Simulation summary

r²SCAN+U gives trigonal MnO$_6$PtTe [P$\bar{3}$1c, No. 163] a vibrational entropy (50 K) of 9.9 J/(mol K), a vibrational entropy (100 K) of 36.9 J/(mol K), a vibrational entropy (200 K) of 100.8 J/(mol K), a vibrational entropy (298 K) of 158.4 J/(mol K), a vibrational entropy (600 K) of 289.8 J/(mol K) and a vibrational entropy (1000 K) of 398.7 J/(mol K).
PBEsol+DMFT predicts that cubic MgZrRhIn intermetallic [F$\bar{4}$3m, No. 216] has an electronic heat capacity coefficient γ of 6.824 mJ/(mol K²).
PBEsol+DMFT gives Nb2C [P-3m1] (+3.6% shear strain between [1-100] and [11-20]) an electronic heat capacity coefficient γ of 3.015 mJ/(mol K²). In experiments on unstrained Nb2C (orthorhombic), the Sommerfeld coefficient is 0.84 mJ/(mol K²) (low-temperature specific heat).
r²SCAN+rVV10 gives RhOF [Pmmn] a vibrational entropy (50 K) of 3.0 J/(mol K), a vibrational entropy (100 K) of 11.4 J/(mol K), a vibrational entropy (200 K) of 32.7 J/(mol K), a vibrational entropy (298 K) of 52.5 J/(mol K), a vibrational entropy (600 K) of 96.9 J/(mol K) and a vibrational entropy (1000 K) of 133.2 J/(mol K).
r2SCAN gives ZnInCrSe4 [Imma] a vibrational entropy (50 K) of 28.7 J/(mol K), a vibrational entropy (100 K) of 88.2 J/(mol K), a vibrational entropy (200 K) of 184.8 J/(mol K), a vibrational entropy (298 K) of 249.2 J/(mol K), a vibrational entropy (600 K) of 368.2 J/(mol K) and a vibrational entropy (1000 K) of 456.4 J/(mol K).
r2SCAN gives tetragonal Sc$_5$CuIn$_4$ intermetallic [P4/mmm, No. 123] an energy above hull of 17 meV/atom, a cohesive energy of 3.86 eV/atom, a states at Fermi level of 0.58 per eV per atom, an unenhanced Sommerfeld coefficient of 13.6 mJ/(mol K²) and a density of 5.83 g/cm³.
r2SCAN predicts that Ta2CuZn3 [P63/mmc] has an energy above hull of 40 meV/atom, a cohesive energy of 4.13 eV/atom, a states at Fermi level of 0.82 per eV per atom, an unenhanced Sommerfeld coefficient of 11.52 mJ/(mol K²), a density of 12.05 g/cm³ and a formation energy with spin-orbit coupling of -0.098 eV/atom.
r2SCAN predicts that orthorhombic Pt$_{14}$AuIn intermetallic [Amm2, No. 38] has an energy above hull of 54 meV/atom, a cohesive energy of 5.39 eV/atom, a states at Fermi level of 1.38 per eV per atom, an unenhanced Sommerfeld coefficient of 52.0 mJ/(mol K²), a density of 20.15 g/cm³ and a formation energy with spin-orbit coupling of -0.053 eV/atom.